Computed values

r2SCAN meta-GGA gives tetragonal CoCu$_4$Ni$_5$ (P4/mmm, #123) a unit cell volume of 108.5 Å³, a number of formula units Z of 1 and a volume per atom of 10.85 Å³.
r2SCAN meta-GGA predicts that rhombohedral ordered Rb$_{0.5}$K$_{0.5}$GaH$_4$ (R-3, #148) has a unit cell volume (hexagonal axes) of 599.4 Å³ and a number of atoms in the cell of 36.
DFT (PBEsol) predicts that tetragonal ordered Si$_{0.5}$Ge$_{0.5}$ (P4$_3$22, #95) has a unit cell volume (8 atoms) of 170.2 Å³.
HSE06 hybrid DFT gives triclinic As$_2$Cd$_2$Ge$_2$P$_2$PbSn (P1, #1) a unit cell volume of 244.9 Å³, a number of atoms in the cell of 10 and a volume per atom of 24.49 Å³.
r2SCAN meta-GGA gives monoclinic In$_3$Pd$_4$Sn$_3$ (P2/c, #13) a unit cell volume (Z = 2) of 410.5 Å³.
PBEsol+D3 gives Cu4Al2InBS8 (C2) a volume of the unit cell (Z = 2) of 552.0 Å³ and a volume per atom of 17.25 Å³.
DFT (PBEsol) predicts that tetragonal Pd$_2$Ta$_5$V (P-4m2, #115) has a volume of the unit cell of 131.2 Å³ and a number of atoms in the cell of 8.
r2SCAN+rVV10 predicts that YOs4P12 (Im-3) has a unit cell volume of 524.3 Å³ and a number of atoms in the cell of 34.
HSE06 hybrid DFT predicts that tetragonal AlGa$_6$La (P4/mmm, #123) has a volume of the conventional unit cell (8 atoms) of 162.2 Å³.
r2SCAN meta-GGA gives tetragonal Ca$_2$IrNPd (P4/mmm, #123) a unit-cell volume (Z = 1) of 93.10 Å³.
MS2 predicts that CNb$_2$S MAX phase has a conventional cell volume of 109.0 Å³ and a number of atoms in the cell of 8.
SevenNet-l3i5 (machine-learned potential) gives ZrGeO4 (Cmmm) a cell volume V (12 atoms) of 138.5 Å³.
r2SCAN+D3(BJ) predicts that monoclinic CdO$_3$SnZn (P2$_1$/m, #11) has a cell volume V (Z = 2) of 163.4 Å³ and a volume per atom of 13.62 Å³.
r2SCAN meta-GGA predicts that monoclinic Ga$_2$SeTe$_2$ (Cc, #9) has a unit cell volume of 606.4 Å³ and a number of atoms in the cell of 20.
SCAN+rVV10 predicts that cubic AuIK$_2$ (Fm-3m, #225) has a unit-cell volume of 540.2 Å³ and a number of atoms in the cell of 16.
r2SCAN meta-GGA predicts that orthorhombic InPd$_2$Pt$_2$ (Immm, #71) has a cell volume of 159.6 Å³, a number of formula units Z of 2 and a volume per atom of 15.96 Å³.
DFT (PBE) predicts that orthorhombic BaMo$_4$P$_4$ (Cmmm, #65) has a conventional cell volume (18 atoms) of 350.3 Å³ and a volume per atom of 19.46 Å³.
HSE06 hybrid DFT predicts that cubic As$_4$NiPd$_3$Zn$_4$ (P-43m, #215) has a cell volume (12 atoms) of 201.6 Å³.
r2SCAN meta-GGA predicts that tetragonal Mg$_2$MoRh$_3$ (P4/mmm, #123) has a conventional cell volume (6 atoms) of 87.72 Å³.
r2SCAN meta-GGA predicts that CrPt6Sb (P4/mmm) has a volume of the unit cell of 126.2 Å³ and a number of atoms in the cell of 8.
r2SCAN+U gives trigonal F$_6$InNaNi (P-31c, #163) a unit cell volume (18 atoms) of 240.7 Å³.
PBE+U gives orthorhombic As$_3$GdZn$_3$ (Pnma, #62) a unit-cell volume (28 atoms) of 586.9 Å³.
PET-OMAD-S (machine-learned potential) gives trigonal GaIn$_2$N$_6$Sc$_3$ (P-3m1, #164) a unit cell volume of 135.8 Å³ and a number of formula units Z of 1.
r2SCAN meta-GGA gives rhombohedral In$_2$MgN$_2$ (R-3m, #166) a unit cell volume (hexagonal axes) of 217.8 Å³ and a number of formula units Z of 3.
EAM (force field) gives tetragonal CuPd$_3$ (P4/mmm, #123) a cell volume V (Z = 1) of 56.49 Å³.
r2SCAN meta-GGA predicts that K2Si4O9 (P-1) has a cell volume of 473.4 Å³ and a number of atoms in the cell of 30.
BEEF-vdW predicts that monoclinic Pt$_3$Se$_7$TeTi (Cm, #8) (remark: doubtful: it relaxed to a cell whose proportions differ from the given one's by over 8%) has a unit cell volume (24 atoms) of 610.5 Å³.
DFT (PBEsol) gives hexagonal AgRbTe (P-6m2, #187) a unit cell volume (3 atoms) of 100.9 Å³ and a volume per atom of 33.63 Å³.
vdW-DF3-opt2 gives orthorhombic ClH$_2$HgN (Pmma, #51) a unit cell volume of 150.9 Å³ and a number of atoms in the cell of 10.
r2SCAN+D3(BJ)-ATM gives tetragonal AlNbTiW (P4mm, #99) a unit cell volume of 65.22 Å³ and a number of atoms in the cell of 4.
CHGNet 0.3.0 (machine-learned potential) predicts that SiTi (Fm-3m) has a unit-cell volume (Z = 4) of 128.7 Å³ and a volume per atom of 16.09 Å³.
r2SCAN+rVV10 gives starkeyite (MgSO$_4$·4H$_2$O) a volume of the conventional unit cell of 609.1 Å³ and a number of atoms in the cell of 72.